amorphous Si62Sr26Al12 oxide by DFT (r2SCAN) (remark: a learned potential made the glass) => energy of formation per atom -3.073 eV/atom